| compound | space group | theory | remark | computed bandgap energy [eV] | experimental value |
|---|---|---|---|---|---|
| Tb₂SrS₄ | Pnma | HSE | 4f levels left out | 2.67 | band gap 2.88 eV (orthorhombic) |
| Ta₂O₅ | C2/m | HISS+SOC | - | 4.38 | Ta2O5 (phase not stated): band gap 4.0 eV |